{"formula": "Li3Mg3As2P", "sg": "No. 156", "xc": "r2SCAN", "conventional cell volume (Z = 1) [Å³]": 170.6}
{"formula": "MnWO4", "sg": "No. 13", "xc": "PBEsol", "unit cell volume (12 atoms) [Å³]": 133.1, "volume per atom [Å³]": 11.09}
{"formula": "AgAl3S5", "sg": "No. 8", "xc": "r2SCANh", "cell volume V [Å³]": 390.8, "number of atoms in the cell": 18}
{"formula": "Cr4FeAl5", "sg": "P4/mmm", "xc": "MACE-MPA-0 (machine-learned potential)", "cell volume V [Å³]": 136.3, "number of formula units Z": 1}
{"formula": "ZrIr2As2", "sg": "No. 139", "xc": "MACE-MPA-0 (machine-learned potential)", "remark": "doubtful: it relaxed to a cell whose proportions differ from the given one's by over 8%", "volume of the unit cell [Å³]": 171.8, "number of formula units Z": 2}
{"formula": "FrInS2", "sg": "No. 15", "xc": "r2SCAN+D3(BJ)", "cell volume V [Å³]": 560.0, "number of formula units Z": 4}
{"formula": "NbSi3C4", "sg": "No. 160", "xc": "HSE06", "unit cell volume (hexagonal axes, 24 atoms) [Å³]": 269.7}
{"formula": "HfTi2Fe", "sg": "No. 123", "xc": "LDA", "volume of the unit cell [Å³]": 59.96, "number of atoms in the cell": 4}
{"formula": "Ho5PdBi2", "sg": "Pnma", "xc": "r2SCAN+rVV10", "conventional cell volume (32 atoms) [Å³]": 866.9}
{"formula": "LaPd2Ag3", "sg": "No. 191", "xc": "r2SCAN", "cell volume V [Å³]": 119.2, "number of formula units Z": 1}
{"formula": "BaPtCu", "sg": "No. 187", "xc": "LDA", "unit cell volume (Z = 1) [Å³]": 69.24}
{"formula": "NaSb", "sg": "No. 14", "xc": "RPBE", "unit cell volume (Z = 8) [Å³]": 513.3, "volume per atom [Å³]": 32.08}
{"formula": "Li4RhHfO6", "sg": "No. 5", "xc": "r2SCAN", "cell volume [Å³]": 226.3, "number of atoms in the cell": 24, "volume per atom [Å³]": 9.430}
{"formula": "HgSb2S4", "sg": "C2/m", "xc": "r2SCAN+rVV10", "cell volume [Å³]": 395.6, "number of formula units Z": 2}
{"formula": "IrPtGe2", "sg": "No. 26", "xc": "r2SCAN", "volume of the unit cell [Å³]": 127.6, "number of formula units Z": 2}
{"formula": "Li6UO6", "sg": "No. 166", "xc": "PBEsol", "cell volume (hexagonal axes, 39 atoms) [Å³]": 444.5}